Calculated properties

Rh<sub>3</sub>Ir<sub>2</sub>Sn<sub>2</sub>P (I4mm, tetragonal); r2SCAN meta-GGA; conventional cell volume: 589.1 Å³; number of atoms in the cell: 32
InGaAl4N6 (Cm, no. 8); DFT (PBEsol); conventional cell volume: 272.9 Å³; number of formula units Z: 2
CoZn3 (P-6m2); r2SCAN meta-GGA; conventional cell volume (4 atoms): 52.16 Å³; volume per atom: 13.04 Å³
SnS (Pmn21); r2SCAN+rVV10 (remark: doubtful: it relaxed to a cell whose proportions differ from the given one's by over 8%); conventional cell volume (4 atoms): 106.3 Å³
Cs<sub>2</sub>Rb<sub>2</sub>HgSb<sub>2</sub> (R-3m, rhombohedral); r2SCAN+rVV10; conventional cell volume (hexagonal axes): 1058 Å³; number of formula units Z: 3
LiBeP (P4/nmm, tetragonal); HSE06 hybrid DFT; conventional cell volume: 77.34 Å³; number of atoms in the cell: 6; volume per atom: 12.89 Å³
CI<sub>3</sub>F<sub>3</sub>Si (C2/m, monoclinic); r2SCAN+D3(BJ); conventional cell volume (32 atoms): 913.1 Å³
NpSi<sub>3</sub> (Pm-3m, cubic); r2SCAN meta-GGA; conventional cell volume (4 atoms): 64.72 Å³
NaDyF<sub>4</sub> (P1, triclinic); r2SCAN meta-GGA; conventional cell volume: 214.6 Å³; number of formula units Z: 3
Mo<sub>3</sub>VSe<sub>8</sub> (Imm2, orthorhombic); r2SCAN+rVV10; conventional cell volume: 492.5 Å³; number of atoms in the cell: 24
Sr<sub>4</sub>Ir<sub>4</sub>TlCdSi<sub>2</sub> (I4mm, tetragonal); r2SCAN meta-GGA; conventional cell volume (Z = 2): 585.9 Å³
Bi2S3 (R-3c); MACE-MPA-0+D3(BJ) (machine-learned potential); conventional cell volume (hexagonal axes, 30 atoms): 812.6 Å³; volume per atom: 27.09 Å³
Cs<sub>3</sub>VO<sub>2</sub>S<sub>2</sub> (Imm2, orthorhombic); DFT (PBEsol); conventional cell volume (Z = 2): 509.6 Å³
HfSn2TiS8 (C2/m); WC; conventional cell volume: 529.5 Å³; number of formula units Z: 2
Pd<sub>3</sub>Au<sub>8</sub> (C2/m, monoclinic); SevenNet-0 (machine-learned potential); conventional cell volume (Z = 2): 382.3 Å³; volume per atom: 17.38 Å³
Lu<sub>2</sub>O<sub>2</sub>(O<sub>2</sub>) (C2/m, monoclinic); r2SCAN meta-GGA; conventional cell volume (12 atoms): 145.2 Å³; volume per atom: 12.10 Å³